- cubic TmMg(100)/tetragonal Ba2OTe(001): r²SCAN+rVV10 shortest nearest-neighbour distance across the interface 3.26 angstrom, dipole-induced potential shift at the interface 1.26 eV
- lanthanum rhodium hydride (LaRhH6) (space group R-3m, rhombohedral): HSE06 B_0 70 GPa
- rubidium chromium fluoride (Rb2CrF5) (space group P4/mmm, tetragonal), +3% equibiaxial strain in (001): HSE03 total magnetic moment per atom 0.0 μ_B/atom
- BaZrSi2O7 (space group C2, monoclinic): r2SCAN Zr NQCC (absolute value) 29.0 MHz, highest-frequency Zr NQR line 8.69 MHz, electric field gradient V_zz at Si -2.97 ×10²¹ V/m², asymmetry parameter of the electric field gradient at Si 0.79